First-principles data

Within r2SCAN+U, the (110) surface of BiFeO₃ (bismuth ferrite) in Cc is found to have a surface energy σ of 0.90 J m-2.
a monoclinic arsenic triselenide(010) slab (outermost layer Se, subsurface Se and As) was studied in r2SCAN+rVV10, where its surface energy σ equals 0.18 J m-2.
Within DFT (r2SCAN), an Al3 Ga1 O6(110) slab in Pna2₁ is found to have a surface energy σ of 1.85 J m-2.
Within DFT (r2SCAN), a Ge1 S4 Zn2(101) slab in Pmn2₁ is found to have a surface energy σ of 0.38 J m-2.
an Au1 Cl6 Ge2 Li1(112̄0) slab in R3̄ was studied in DFT (r2SCAN), where its surface energy σ equals 0.06 J m-2.
Within r2SCAN+U, an O24 P6 V4 Zn3(001) slab in P1̄ (outermost layer O, subsurface V, O and P) is found to have a surface energy σ of 0.80 J m-2.
Within DFT (r2SCAN), a Hf3 N5 Nb5 O15 Ti2(100) slab in P2₁ is found to have a surface energy σ of 1.39 J m-2.
a Gd1 Pt2 Zn3(112̄1) slab in P6/mmm was studied in DFT (r2SCAN), where its surface energy σ equals 1.39 J m-2.
Within HSEsol, a tetragonal CsAgCl₂(100) slab (5.0 Å slab) (remark: doubtful: it includes the strain energy of another functional's geometry) is found to have a surface energy σ of 0.17 J m-2.
an As1 Sc2 Te1(112̄0) slab in P6₃/mmc (3.9 Å slab) was studied in hybrid DFT (HSE06) (remark: doubtful: it includes the strain energy of another functional's geometry), where its surface energy σ equals 0.78 J m-2.
Within DFT (r2SCAN), an Al2 S6 Zn3(201̄) slab in C2 is found to have a surface energy σ of 0.60 J m-2.
a Cd1 Cu2 Pb1 S1 Se3(101̄) slab in Cm was studied in DFT (r2SCAN), where its surface energy σ equals 0.34 J m-2.
Within DFT (PBEsol), the (110) surface of RhPt4 in I4/m (8.7 Å film) is found to have a surface energy σ of 2.42 J m-2.
The (11-20) surface of Ti4CuAl3 in R3m (5.7 Å film) was studied in HSE03 (remark: doubtful: it includes the strain energy of another functional's geometry), where its surface energy σ equals 1.54 J m-2.
Within r2SCAN+rVV10, the (0001) surface of Bi2TeSe2 in R-3m is found to have a surface energy σ of 0.16 J m-2.
The (101̄0) surface of Sr₃P₂ (strontium phosphide) in P3̄m1 (4.4 Å slab) was studied in DFT (PBEsol), where its surface energy σ equals 1.07 J m-2.
The (010) surface of Bi₂O₃ (bismuth oxide) in Pbcn (7.8 Å slab) was studied in r2SCAN+D4 (remark: doubtful: it includes the strain energy of another functional's geometry), where its surface energy σ equals 0.38 J m-2.
a La6 Si2 Zn1(010) slab in Ama2 was studied in DFT (r2SCAN), where its surface energy σ equals 0.83 J m-2.
The (10-10) surface of Cr2Al in P-3m1 (3.5 Å film) was studied in DFT (PBEsol), where its surface energy σ equals 2.98 J m-2.
a C1 Ga3 N3 Si1(013) slab in Pm was studied in DFT (r2SCAN), where its surface energy σ equals 2.19 J m-2.
Within SevenNet-0 (machine-learned potential), the (110) surface of CsPSSe2 in Immm (5.7 Å film) is found to have a surface energy σ of 0.03 J m-2.
Within DFT (r2SCAN), an As5 Ho3 O12(213̄1) slab in R3 is found to have a surface energy σ of 0.80 J m-2.
a Ga1 Hg2 Mg5(101) slab in I4/mcm was studied in DFT (r2SCAN), where its surface energy σ equals 0.66 J m-2.
a S4 Sn1 Zn2(112) slab in I4̄ was studied in DFT (r2SCAN), where its surface energy σ equals 0.56 J m-2.